We ran SevenNet-l3i5 (machine-learned potential) on rhombohedral copper chromium diselenide in No. 160 and found that its volume of the conventional unit cell (hexagonal axes) is 233.4 Å³, its number of formula units Z is 3 and its volume per atom is 19.45 Å³. When cubic PrO2 in No. 225 is calculated with AM05, the volume of the conventional unit cell is 181.4 Å³, the number of formula units Z is 4 and the volume per atom is 15.11 Å³. We ran r2SCAN on rhombohedral Ta3C2 in No. 166 and found that its volume of the conventional unit cell (hexagonal axes, 15 atoms) is 190.7 Å³ and its volume per atom is 12.71 Å³. We ran r2SCAN+D3(BJ) on monoclinic LuInCl6 in No. 12 and found that its volume of the conventional unit cell (Z = 4) is 879.2 Å³ and its volume per atom is 27.47 Å³. When rhombohedral Cd5STe4 in No. 160 is calculated with PBEsol, the volume of the conventional unit cell (hexagonal axes) is 966.5 Å³ and the number of formula units Z is 3. We ran r2SCAN+U on orthorhombic Mg2VO5 in No. 58 and found that its volume of the conventional unit cell is 426.9 Å³, its number of formula units Z is 4 and its volume per atom is 13.34 Å³. When monoclinic Li2Mn3O(BO3)2 in No. 9 is calculated with r2SCAN, the volume of the conventional unit cell (Z = 4) is 589.1 Å³ and the volume per atom is 10.52 Å³. When hexagonal Pt6Pb2Si in No. 189 is calculated with r2SCAN, the volume of the conventional unit cell is 158.1 Å³ and the number of atoms in the cell is 9. When CoNi7 in P-6m2 is calculated with r2SCAN, the volume of the conventional unit cell is 84.40 Å³ and the number of atoms in the cell is 8. When orthorhombic MgCuSn2H6 in No. 38 is calculated with MACE-MPA-0 (machine-learned potential), the volume of the conventional unit cell is 281.7 Å³, the number of formula units Z is 2 and the volume per atom is 14.08 Å³. We ran r2SCAN on tetragonal YNbO4 in I41/a and found that its volume of the conventional unit cell is 296.8 Å³, its number of atoms in the cell is 24 and its volume per atom is 12.36 Å³. When orthorhombic VTaSiGe in No. 47 is calculated with PET-OMAD-S (machine-learned potential), the volume of the conventional unit cell (8 atoms) is 117.3 Å³.